Task: estimate the DFT (r2SCAN) result for LiUFe4Sb4 in Cmmm (remark: another spin order may be lower).
Answer: magnetic moment 13.01 μB/formula unit

Task: estimate the DFT (r2SCAN) result for Y2Zr2N3 in Cm.
Answer: magnetic moment 0.00 μB/formula unit

Task: estimate the DFT (r2SCAN) result for Li4RhSiO6 in C2.
Answer: magnetic moment 1.00 μB/formula unit

Q: What does r2SCAN+rVV10 give for Cr3HfV2Te6 in P-31m?
A: The magnetic moment is 8.00 μB/formula unit.

Q: What does PBE+U give for K2V2Sb2O7 in P-3m1?
A: The magnetic moment is 0.00 μB/formula unit.

Q: What does DFT (r2SCAN) give for YMo3O6 in C2/m?
A: The magnetic moment is 0.00 μB/formula unit.

Q: What does DFT (r2SCAN) give for LiRh4S8 in P-3m1?
A: The magnetic moment is 0.00 μB/formula unit.

Q: What does hybrid DFT (HSE06) give for Co4Fe4Pd3PtNi4 in C2/m (remark: another spin order may be lower)?
A: The magnetic moment is 25.56 μB/formula unit.

Task: estimate the DFT (r2SCAN) result for B1 ZnSe.
Answer: magnetic moment 0.00 μB/formula unit

Q: What does DFT (r2SCAN) give for CdTe?
A: The magnetic moment is 0.00 μB/formula unit.

Task: estimate the DFT (PBE) result for CoAg in R-3m (remark: another spin order may be lower).
Answer: magnetic moment 1.70 μB/formula unit

Task: estimate the hybrid DFT (HSE06) result for SrCaW2O8 in P-1.
Answer: magnetic moment 0.00 μB/formula unit